Simulation summary

With r²SCAN+rVV10, we obtain for monoclinic TaO2(CNO) (space group C2, monoclinic) a volume of 14.6 Å³/atom.